First-principles data

Formula, Space group, Case, Functional, Remark, Result, experiment
Ti2Ge, P-62m, -, r2SCAN, -, elastic constant C11 259 GPa; elastic constant C12 89.7 GPa; elastic constant C13 97.9 GPa; elastic constant C33 190 GPa; elastic constant C44 93.5 GPa, -
Ag3CuS2, I41/a, -, r2SCAN, -, convex hull distance ΔE_hull 13 meV/atom; crystal binding energy relative to isolated atoms 3.22 eV per atom; calculated density 6.50 g/cm^3, "Ag3CuS2 (jalpaite, I41/amd): density = 6.82 g/cm³ (measured density)"
AgSn2Sb2, C2/m, -, r²SCAN+rVV10, -, real part of the relative permittivity at 633 nm 5.3; imaginary part of the dielectric function at 633 nm 44, -
Ca4OCl6, "P63mc, hexagonal", "substitutional N impurity at the O site (NO), 1 out of 4", HSE06, "doubtful: differences from other cells or methods may come from unequal k-meshes, smearings or other settings", highest spin moment of any atom 0.560 μB, -
Ag2InAlSe4, "I-4, tetragonal", -, PET-MAD-S 1.6 (machine-learned potential), -, average κ_L at 300 K 0.934 W/(m·K); phonon thermal conductivity perpendicular to the c-axis at 300 K 0.967 W/(m·K); lattice contribution to the c-axis thermal conductivity at 300 K 0.867 W/(m·K); directionally averaged lattice thermal conductivity at 300 K without isotope scattering 0.936 W/(m·K), -
LiMnBr3, "P21/m, monoclinic", -, HSE06, -, calculated smallest direct gap 4.88 eV, -
CsAgO, "I4/mmm, tetragonal", missing O atom (VO), r²SCAN+rVV10 with HSE06 band edges, further charges may be stable, ZPL (e⁻ capture at q = +1) 2.06 eV; Franck-Condon shift d_FC for capture of an electron by a center of charge +1 0.32 eV; average phonon energy ⟨ħω⟩ for electron trapping at a defect of charge +1 39 meV; Huang–Rhys factor (lower bound) for electron capture in the +1 charge state 8.2; classical ΔE_b for nonradiative electron capture at charge +1 2.38 eV; PL peak position for radiative electron capture by the +1 charge state 1.74 eV, -
MgGa7, "Fm-3m, cubic", -, r2SCAN, "metallic, and in good metals electrons carry most of the heat", bulk/shear modulus ratio 5.41; longitudinal sound velocity 3.45 km s⁻¹; transverse sound velocity 1.33 km s⁻¹; average acoustic velocity 1.50 km s⁻¹; Debye characteristic temperature 171 K; minimum lattice thermal conductivity κ_min 0.50 W/(m·K), -
LaIrPtAl2, "P4/nmm, tetragonal", -, r2SCAN, -, ρλ product along the least favorable axis 21.9 ×10⁻¹⁶ Ω m², -
Mg2Mn(PO4)2, "P21/c, monoclinic", -, r²SCAN+U, -, m_h* along b 36 m0; hole effective mass at 13 degrees from the crystallographic c direction 42 m0, -
CaZnSi, "P63/mmc, hexagonal", -, r2SCAN, -, Zn 3d orbital occupancy per atom 10; E_F-referenced center of mass of the occupied Zn 3d partial DOS -7.90 eV; Si 3p orbital occupancy per atom 4.3; E_F-referenced center of mass of the occupied Si 3p partial DOS -2.46 eV, -
BaCaBi3, Pnna, -, r²SCAN+rVV10, -, ⟨V_Bader⟩(Ba) 29.4 Å^3; ⟨V_Bader⟩(Ca) 16.1 Å^3; ⟨V_Bader⟩(Bi) 43.0 Å^3, -